Calculated properties

- ScIn₂ [P6/mmm, hexagonal]: r2SCAN meta-GGA density of states within about 0.2 eV of the Fermi level 0.447 states/eV per atom, mean Fermi velocity 5.215 10⁵ m/s, Drude plasma energy (mean over directions) 4.383 eV, Drude plasma energy (in the basal plane) 3.845 eV, Drude plasma energy (along c) 5.297 eV, resistivity times mean free path, ρλ (mean over directions) 17.27 10⁻¹⁶ Ω m²
- Ba₃RuN₃(0001) surface [P6₃/m, hexagonal], 5.5 Å thick: r2SCAN meta-GGA density of states within about 0.2 eV of the Fermi level 1.234 states/eV per atom
- NiCu₆ [R3̄, rhombohedral]: PBEsol+SOC density of states within about 0.2 eV of the Fermi level 0.381 states/eV per atom
- LaIr₂Zn₂ [I4/mmm, tetragonal], +1.8% shear deformation between [100] and [001]: PBEsol+SOC density of states within about 0.2 eV of the Fermi level 0.499 states/eV per atom